DFT results

* Bi2NiO6 (P42/mnm): r²SCAN+U bulk over shear modulus 2.30, longitudinal sound speed 5.39 km/s, transverse sound speed 2.83 km/s, mean sound speed 3.16 km/s, Debye temperature 404 K, minimum lattice thermal conductivity 1.1 W/(m K)
* VBa<sub>2</sub>I<sub>6</sub> (P2<sub>1</sub>/c): r²SCAN+U+rVV10 net magnetic moment 0.3 μB per atom
* ZrFeSi (P4/nmm), double counting: fixed, bands: pbesol, kelvin: 600: PBEsol+DMFT at 600 K with a fixed double counting, paramagnetic paramagnet's gap by DMFT 0.0 eV, mass enhancement by DMFT 3.08, electronic heat capacity coefficient γ by DMFT, per formula unit 51.6 mJ/(mol K²), paramagnet's largest lasting local moment along one axis by DMFT 1.51 μB, largest instantaneous local moment along one axis by DMFT 2.18 μB
* BiAlBa<sub>2</sub>As (P2<sub>1</sub>/m): r²SCAN+rVV10 mean interband ε2 from 800 to 2500 nm 5.5
* KW<sub>6</sub>O<sub>22</sub>P<sub>2</sub> (Pm): r²SCAN+U nearest neighbours (P–O) 1.52 Å, nearest neighbours (W–O) 1.78 Å, nearest neighbours (K–O) 2.68 Å
* Cr<sub>2</sub>SrO<sub>4</sub> (Pmmn): r²SCAN+U shifted to the HSE06 gap onset of direct absorption at 1 per μm 4.98 eV, calculated onset above band gap 0.42 eV, onset of direct absorption at 10 per μm 5.21 eV, direct absorption at 589 nm 0.00 per μm, efficiency of an ideal solar cell 0.5 μm thick by direct absorption 0.0 %
* SnCd4Se5 (I-4), +2% biaxial strain in the (001) plane: SG4 energy relative to the unstrained cell 1.924 meV/atom, mean in-plane stress, positive in tension 0.545 GPa
* Ce<sub>2</sub>Rb<sub>2</sub>Te<sub>5</sub> (Cmce): r²SCAN+rVV10 mean Bader basin volume (Rb) 29.6 Å³, mean Bader basin volume (Ce) 21.1 Å³, mean Bader basin volume (Te) 44.3 Å³
* Ru<sub>3</sub>Sc<sub>5</sub> (10-11) (P6<sub>3</sub>/mcm): r2SCAN surface energy 1.5 J/m²
* SnU<sub>3</sub>Tl<sub>3</sub>S<sub>8</sub> (R-3m): r²SCAN+rVV10 formation energy -1.2 eV per atom
* B11 TiAg (P4/nmm): r2SCAN lowest optical phonon at the zone centre (negative if imaginary) 90.64 cm⁻¹
* Fe4CoNi (C2/m): r2SCAN elastic constant (C11) 266 GPa, elastic constant (C12) 163 GPa, elastic constant (C13) 119 GPa, elastic constant (C22) 224 GPa, elastic constant (C23) 181 GPa, elastic constant (C33) 268 GPa
* CuAu-ordered Ga<sub>2</sub>AsP: r2SCAN (remark: without LO-TO splitting) highest zone-center phonon frequency 350 cm⁻¹
* Co<sub>2</sub>TaMg (P4/mmm): r²SCAN+SOC orbital moments (spins along c, Mg) 0.001 μB, orbital moments (spins along c, Co) 0.054 μB, orbital moments (spins along a, Mg) -0.003 μB, orbital moments (spins along a, Co) 0.057 μB
* MoTeS4 (P2/m), +3% biaxial strain in the (100) plane: r²SCAN+rVV10 volume 24 Å³ per atom
* BaSiF<sub>6</sub>(11-20) on top of MoSe<sub>2</sub>(0001): r²SCAN+rVV10 with HSE06 band edges valence offset (film less substrate) -4.95 eV, conduction offset (film less substrate) 3.97 eV
* SnZrTiS<sub>6</sub> (Cm), +1.6% biaxial strain in the (001) plane: MACE-MPA-0+D3(BJ) (machine-learned potential) lowest optical phonon at the zone centre (negative if imaginary) -82.72 cm⁻¹
* CuCo(PO4)2 (P21/m), (010) surface, ending in O over O and CuCoP2O4: r2SCAN moment within spheres of topmost atoms (Co) 2.80 μB
* IrAg<sub>6</sub>Cl<sub>12</sub> (R-3): r²SCAN+rVV10 plasma frequency 1.19 eV, rms Fermi velocity 1.58 ×10⁵ m/s, resistivity times mean free path 59.7 ×10⁻¹⁶ Ω m², lowest plasma frequency 0.53 eV, highest plasma frequency 1.40 eV, resistivity times mean free path along best axis 43.9 ×10⁻¹⁶ Ω m²
* Al<sub>7</sub>Au<sub>3</sub>Tm (R-3c): r2SCAN shear modulus 68.4 GPa, Young's modulus 171 GPa, Poisson ratio 0.25, density 8.10 g/cm³, hydrostatic bulk modulus 115 GPa, universal anisotropy index 0.22
* MgAgNaSiO<sub>4</sub> (Pc): r2SCAN net magnetic moment 0.0 μB per atom
* Re<sub>2</sub>CeBa<sub>3</sub>N<sub>8</sub> (P-3m1): r2SCAN elastic constant (C11) 152 GPa, elastic constant (C12) 51.8 GPa, elastic constant (C13) 44.1 GPa, elastic constant (C33) 189 GPa, elastic constant (C44) 33.0 GPa, elastic constant (C14) -10.0 GPa
* PrP<sub>5</sub> (P2<sub>1</sub>/m), p-type carriers: HSE06 highest power factor over relaxation time (with a coefficient of at least 100 microvolt per K, 300 K) 4.6 ×10¹⁰ W/(m K² s)
* AuNa<sub>4</sub>Br<sub>3</sub> (Cmmm): vdW-DF-cx formation energy -1.4 eV per atom